Calculated properties

At the r2SCAN+rVV10 level, TaTeS (P2₁/m) shows an interlayer sliding barrier of 3.51 meV/Å² and an energy barrier for interlayer sliding at the more resistant gap if two exist of 3.51 meV/Å².
According to r2SCAN with HSE06 band edges, Ge_{B} in okayamalite (Ca₂SiB₂O₇) has a (1−/1+) level relative to the valence band maximum of 4.38 eV, a (1−/1+) level's depth below the conduction band minimum of 3.34 eV, a (3−/1−) level relative to the valence band maximum of 6.06 eV and a (3−/1−) level's depth below the conduction band minimum of 1.66 eV.
According to r²SCAN, GaIn₂Pt₉ (P4/mmm) has a total DOS at the Fermi energy calculated with SOC of 0.65 per eV per atom.
At the r2SCAN+U level, CuAg₃F₇ (Cc) shows a main component Vzz of the EFG tensor at Cu of -20.3 ×10²¹ V/m², an electric field gradient asymmetry η at the copper nucleus of 0.14, a magnitude of the Cu quadrupole coupling constant of 108 MHz and a highest pure quadrupole resonance frequency of copper of 54.2 MHz.
According to r2SCAN+U+rVV10, IrCoTlCl₆ (C2) has a mean Bader effective charge QB of Tl of 0.79 e, a mean Bader effective charge QB of Co of 1.27 e, a mean Bader effective charge QB of Ir of 1.06 e and a mean Bader effective charge QB of Cl of -0.52 e.
At the r²SCAN level, Pd₂Pr₂O₅ (P4₂/m) shows an electron band mass of 1.50 m₀.
At the r2SCAN+rVV10 level, GaTl₃Na₂Br₆ (C2/m) shows a number of 4p electrons per bromine atom in filled states of 5.5 and a Br 4p-band center vs. VBM (occupied states) of -2.44 eV.
At the r²SCAN level, the (102) facet of CoNd₂BaS₅ (I4/mcm) (terminated by Nd over S) shows an E_surf of 0.69 J/m^2.
According to r2SCAN+rVV10, CdZnTe₂(100) [zincblende (110)] with a praseodymium(0001) overlayer (remark: this method failed a lab check: work of separation) has an interface separation energy of 1.58 J/m^2.
At the evGW0@r2SCAN level, Sr₂AsI (R3̄m) (+3% uniaxial strain along [1-100], other dimensions held) shows a computed direct band gap of 2.833 eV.
At the r²SCAN level, Cu₂Ir (P3̄m1) shows a magnetic moment per atom of 0.00 μB/atom.
At the r2SCAN+rVV10 with HSE06 band edges level, Hᵢ in InMg₂AgSe₄ (I4̄2m) shows a 0–0 transition energy for hole capture starting from charge state -1 of 1.23 eV, a relaxation energy E_rel (hole capture, initial charge -1) of 0.74 eV, an average vibrational quantum for hole capture by a center of charge -1 of 8 meV, a HR factor S, lower limit (h⁺ capture, charge state -1) of 87.8, a classical barrier for nonradiative hole capture in charge state -1 of 0.08 eV and a peak photon energy emitted if hole capture by the -1 charge state is radiative of 0.49 eV.
According to HSE, β-zirconium nitride bromide has a computed Eg (direct) of 3.06 eV and a computed fundamental gap including spin–orbit effects of 2.34 eV.
According to r²SCAN, Sn₄Ga₂Mn₆Zr (P6/mmm) has a PDOS(EF) of zirconium 4d orbitals per eV per atom of Zr of 0.87, a PDOS(EF) of manganese 3d orbitals per eV per atom of Mn of 0.59, a PDOS(EF) of gallium 4s orbitals per eV per atom of Ga of 0.044, a PDOS(EF) of gallium 4p orbitals per eV per atom of Ga of 0.58, a PDOS(EF) of tin 5s orbitals per eV per atom of Sn of 0.050 and a PDOS(EF) of tin 5p orbitals per eV per atom of Sn of 0.21.
According to r2SCAN+rVV10 with HSE06 band edges, iron(110)/β-YF3-type yttrium fluoride (111) has a Schottky barrier Φn of 3.85 eV.
According to r2SCAN+rVV10, a-In₀.₆₈Sn₀.₂₃Si₀.₀₉O₁.₆₆ (remark: a learned potential made the glass; this method failed its lab check; its conductivities tend to be low) has a thermal conductivity (Allen-Feldman, 300 K) of 0.747 W m-1 K-1 and an α(300 K) of 0.307 mm²/s.
According to r2SCAN+rVV10 with HSE06 band edges, the VIr₃(100)/ruthenium disulfide (100) interface (remark: this method failed a lab check: a barrier's change between two metals on one substrate) has a Schottky barrier Φn of 0.06 eV and a Schottky barrier Φp of 1.68 eV.
At the r2SCAN+rVV10 level, Bi₅La₆Se (C2/m) shows a 44 component of the elastic stiffness tensor in Voigt notation of 47.4 GPa, a 55 component of the elastic stiffness tensor in Voigt notation of 47.5 GPa, a 66 component of the elastic stiffness tensor in Voigt notation of 33.5 GPa, a 15 component of the elastic stiffness tensor in Voigt notation of -19.3 GPa, a 25 component of the elastic stiffness tensor in Voigt notation of 19.4 GPa and a 35 component of the elastic stiffness tensor in Voigt notation of 0.2 GPa.
According to r2SCAN+rVV10, tungsten(110)/rhombohedral perovskite-type lanthanum aluminate (112̄0) (remark: this method failed a lab check: a work of adhesion's change between two substrates) has a work of interfacial separation per unit area of 1.76 J/m^2, a W_adh (upper limit 2 × metal surface energy) of 1.76 J/m^2 and a Young contact angle θY of 123 deg.
At the r²SCAN level, MgSrGe₂O₆ (C2/c) shows an effective hole mass along a direction 17° from the a axis of 2.0 m₀, a mh* along b of 5.0 m₀ and an effective mass of holes at 17° to the ab-plane normal of 6.8 m₀.
At the HISS level, Cs2Sr2AsBi (P4mm) shows a computed largest gap near EF of 1.670 eV and a computed ε(lowest unoccupied) − ε(highest occupied) of 1.670 eV.
At the r²SCAN level, Cr₂Ti₄Ge₃C₃ (C2/c) shows a density of states at the Fermi level of 0.69 per eV per atom.
According to GGA-PBEsol, the (100) facet of Y₂CaAs₂ (P4/mbm) (7.8 Å film) has a computed band gap of 0.00 eV.
According to r2SCAN+U, VHgAg₃O₄ (P1) has an average Bader volume per Ag atom of 18.5 Å³, an average Bader volume per Hg atom of 21.4 Å³, an average Bader volume per V atom of 7.4 Å³ and an average Bader volume per O atom of 13.5 Å³.
At the r2SCAN+rVV10 level, Bi₅Mg₇ (C2/m) shows a mean ε2 over 800–2500 nm (interband only, no Drude term) of 3.3.
According to r²SCAN, the (111) facet of RuNdSi₂ (P2₁/m) has an E_vac − EF of 4.04 eV.
At the r2SCAN + spin-orbit coupling level, ZrMgN₂ (Pnma) shows an intrinsic Seebeck coefficient at 900 K with DOS scattering of 377 μV/K.
At the MACE-MPA-0 (machine-learned potential) level, MgBeGe2As4 (I-4) shows an average volume per atom of 22.9 A^3/atom.
According to r2SCAN+rVV10 with HSE06 band edges, I41/amd YSi2(103) on I41/amd TbPO4(110) (remark: this method failed a lab check: a barrier's change between two metals on one substrate; 4f levels left out) has a Schottky barrier Φn of 3.14 eV and a Schottky barrier Φp of 4.77 eV.
According to DFT-LDA, wurtzite cadmium telluride (+0.5% uniaxial strain along [0001]) has a frequency of the lowest Γ-point optical mode (negative values denote imaginary frequencies) of 27.14 cm-1.
At the r²SCAN level, Nd2ScSi2 (P4/mbm) shows a ħω_p of 2.27 eV, an rms Fermi velocity ⟨v_F²⟩^(1/2) of 2.88 ×10⁵ m/s, a resistivity–mean free path product (ρλ) of 30.0 ×10⁻¹⁶ Ω m², a lowest free-carrier plasma energy of 2.17 eV, a ħω_p (max) of 2.31 eV and a resistivity × MFP along the best axis of 28.8 ×10⁻¹⁶ Ω m².
According to r²SCAN, BaCa₆O₁₇P₄ (R3̄m) has a shear modulus of elasticity of 51.0 GPa, a Young's modulus of 131 GPa, a Poisson ratio of 0.28, a calculated density of 3.53 g/cm^3, a modulus of hydrostatic compression of 98.9 GPa and an AU of 0.36.